| crystal | space group | case | theory | remark | result |
|---|---|---|---|---|---|
| Ti4Ru5Ga | P4/mmm | - | r2SCAN | - | absorption of a small sphere in water (400 to 700 nm) 6.4 μm²/μm³; absorption of a small sphere in water (700 to 1350 nm) 2.3 μm²/μm³ |
| ScNbRh6 | Fm-3m | - | r2SCAN | - | permittivity at 633 nm (ε1) -7.7; permittivity at 633 nm (ε2) 40 |
| BaSrZnTe3 | Pnma | - | HSE06 | - | computed least direct gap 2.05 eV; computed band gap with spin-orbit coupling 1.78 eV; computed least direct gap with spin-orbit coupling 1.78 eV |
| Rb3Cu8Se6 | C2/m | - | r2SCAN | - | states at the Fermi level per eV per atom of its element (Cu 3d) 0.29; states at the Fermi level per eV per atom of its element (Se 4p) 0.49 |
| YScB12 | P4/mmm | - | r2SCAN | - | field gradient Vzz (Y) 0.06 ×10²¹ V/m²; field gradient's asymmetry (Y) 0.00; field gradient Vzz (Sc) -0.12 ×10²¹ V/m²; field gradient's asymmetry (Sc) 0.00; quadrupole coupling size (Sc) 0.624 MHz; highest NQR line (Sc) 0.134 MHz |
| amorphous Si0.7Al0.3O1.59N0.18 on GaN | - | - | r2SCAN with hybrid band edges | a learned potential made the glass | hole barrier 1.002 eV |
| V5Mo | P2/m | - | PBEsol | doubtful: it relaxed to a cell whose proportions differ from the given one's by over 8% | volume 13 Å³ per atom |
| MgZn2-type TbTc2 | - | - | r2SCAN | - | mean Bader basin volume (Tb) 15.9 Å³; mean Bader basin volume (Tc) 19.5 Å³ |
| NiPt2Zn | P4/mmm | keeping the NiCu2Zn lattice | vdW-DF-C09 | doubtful | mean Fermi velocity 3.782 10⁵ m/s |
| K2CaHfS4 | P2/m | - | HSE06 | - | mean distance from the Hf site to its 6 nearest neighbours 2.597 Å |
| Sr2YCoO5 | Pnma | - | r2SCAN+U | - | magnetic moment 0.0 μB per atom |
| ZnGa2ON2 | P3m1 | - | G₀W₀@r2SCAN, before the exciton | - | computed band gap by G0W0, before the exciton 2.23 eV |
| Cu6SnWS8 | F-43m | Sn-on-Cu antisite defect | DD-RSH-CAM | further charges may be stable | transition level above valence band (+1/0) 2.13 eV; transition level below conduction band (+1/0) 0.05 eV |
| In9GaBi2 | P4/mmm | - | r2SCAN | - | wavelength (dip in reflectance) 580 nm; reflectance (dip in reflectance) 81 % |
| Sb4O2S2TeSe | Cm | -1% strain applied along the [010] axis | r2SCAN+D3(BJ) | - | volume 24 Å³ per atom |
| layered LiCoO2 | R-3m | temperature: 300, mass of: Li, mass: 108.0 | Boltzmann equation in r2SCAN+U, with Li's mass set to 108 | - | mean lattice thermal conductivity at 300 K by the Boltzmann equation in r2SCAN+U, with one element's mass changed 24.28 W/(m K); lattice thermal conductivity in its best direction at 300 K by the Boltzmann equation in r2SCAN+U, with one element's mass changed 34.09 W/(m K); lattice thermal conductivity in its worst direction at 300 K by the Boltzmann equation in r2SCAN+U, with one element's mass changed 4.65 W/(m K); ratio of the best direction's lattice thermal conductivity to the worst's at 300 K by the Boltzmann equation in r2SCAN+U, with one element's mass changed 7.33; mean lattice thermal conductivity with one isotope of each element at 300 K by the Boltzmann equation in r2SCAN+U, with one element's mass changed 24.44 W/(m K); mean width of the phonons, as a share of their frequency, at 300 K by the Boltzmann equation in r2SCAN+U, with one element's mass changed 1.40 % |